Computed values

diamond cubic Si (Fd-3m), Zn on Si's site next to interstitial Ni | HSE06 hybrid DFT | pairing energy for Zn_Si× + Ni_i× -> (Zn_Si–Ni_i)× (positive = bound) 1.11 eV | pairing energy for Zn_Si′ + Ni_i× -> (Zn_Si–Ni_i)′ (positive = bound) 0.80 eV
monoclinic hafnia, Mg on the Hf site complexed with S on the O site | HSE06 hybrid DFT | pairing energy for E_F = E_v + E_g/2 (positive = bound) 0.94 eV | pairing energy for n-type limit, E_F = E_c (positive = bound) 0.82 eV | pairing energy for neutral defects (positive = bound) 3.49 eV